Calculated properties

Hf5Ge3 (P63/mcm), (10-10) surface, ending in Ge over Hf; DFT (r2SCAN); change in distance of the outermost Ge atoms from the slab midplane on relaxation 0.03 Å
Ba2BiAlS5 (Cmc21), (010) slab, top layer S, then Bi; r2SCAN+rVV10; change in distance of the outermost S atoms from the slab midplane on relaxation -0.10 Å
ZnP2 (Pna21), (100) slab, top layer Zn, then P; DFT (r2SCAN); change in distance of the outermost Zn atoms from the slab midplane on relaxation -0.40 Å
BaPt4As6 (C2/c), (001) slab, top layer a half layer of BaPt2, then As; DFT (r2SCAN); change in distance of the outermost Ba atoms from the slab midplane on relaxation -0.30 Å
AgCrHfS4 (Imma), (110) slab, top layer a half layer of Ag, then S; DFT (r2SCAN); change in distance of the outermost Ag atoms from the slab midplane on relaxation -1.00 Å
Heusler TmAu2In (Fm-3m), (111) slab, top layer a half layer of In, then Au; DFT (r2SCAN); change in distance of the outermost In atoms from the slab midplane on relaxation -0.21 Å
Mn2TiO6 (P-31m), (0001) slab, top layer a half layer of Ti, then 3 O; r2SCAN+U; change in distance of the outermost Ti atoms from the slab midplane on relaxation -1.51 Å
SrGaAlTe4 (P4/nbm), (210) surface, ending in Te over Te, Te, SrGaAl and Te; r2SCAN+rVV10; change in distance of the outermost Te atoms from the slab midplane on relaxation 0.10 Å
AuRuTe4 (P2/m), (001) surface, ending in half a plane of Au over Te; r2SCAN+rVV10; change in distance of the outermost Au atoms from the slab midplane on relaxation -0.50 Å
SrMg2Ag (Cmcm), (100) slab, top layer SrMg2Ag, then SrMg2Ag; DFT (r2SCAN); change in distance of the outermost Sr atoms from the slab midplane on relaxation 0.01 Å; change in distance of the outermost Ag atoms from the slab midplane on relaxation -0.13 Å; change in distance of the outermost Mg atoms from the slab midplane on relaxation -0.10 Å
TlFe2S2 (Cmcm), (150) surface, ending in S over TlFe2; DFT (r2SCAN); change in distance of the outermost S atoms from the slab midplane on relaxation 0.00 Å
alpha-Na2MgPb, (0001) slab, top layer Na, then MgPb; DFT (r2SCAN); change in distance of the outermost Na atoms from the slab midplane on relaxation -0.07 Å
K2AlF5 (P4/mmm), (100) slab, top layer a half layer of K, then 2 F; DFT (r2SCAN); change in distance of the outermost K atoms from the slab midplane on relaxation -0.28 Å
ScMg2Rh (I4/mmm), (101) surface, ending in half a plane of Mg over Sc; DFT (r2SCAN); change in distance of the outermost Mg atoms from the slab midplane on relaxation -0.02 Å
La2Ga2Te (R-3m), (0001) slab, top layer a half layer of Te, then La; r2SCAN+rVV10; change in distance of the outermost Te atoms from the slab midplane on relaxation -0.06 Å
CuTiSn2S5 (Cmc21), (010) slab, top layer S, then S and Cu; r2SCAN+rVV10; change in distance of the outermost S atoms from the slab midplane on relaxation -0.43 Å